Simulation summary

SrGeB2O6 (space group R-3) was studied in PBE0, where its magnetic moment equals 0.00 μB per formula unit. rock-salt ZrSe (space group Fm-3m) was studied in r2SCAN, where its total magnetic moment equals 0.00 μB per formula unit. Within r²SCAN+U, Fe4Li8O11 (space group P1) is found to have a net magnetic moment of 0.00 μB/formula unit. Within r2SCAN, ZnNi4Fe3 (space group P4/mmm) is found to have a total spin moment per formula unit of 11.30 μB. MnCu2SiS3Se (space group Cm) was studied in r²SCAN0 (remark: another spin order may be lower), where its total spin moment per formula unit equals 5.00 μB. Within r2SCAN, Os18Ta27C26 (space group P3) is found to have a total magnetic moment of 0.00 μB per formula unit. MnPd4H (space group C222) was studied in r2SCAN, where its magnetic moment equals 4.89 μB per formula unit. Cu2Cr2C (space group P4/mmm) was studied in r2SCAN (remark: not the ground state; doubtful: the run may have ended in a false, metastable or unconverged electronic or spin state), where its magnetic moment equals 6.66 μB/formula unit. AgTeO3 (space group P21/c) was studied in r2SCAN, where its net magnetisation per formula unit equals 0.00 Bohr magnetons. Within PBEsol, AgIrSm2 (space group P21/m) (remark: 4f moments left out) is found to have a total magnetic moment of 0.00 μB per formula unit. LaCs3F6 (space group C2/m) was studied in r2SCAN, where its net moment equals 0.00 μB/formula unit. Within r²SCAN-L, GaAlNi2Fe4 (space group P-4m2) (remark: another spin order may be lower) is found to have a magnetic moment of 9.87 μB/formula unit.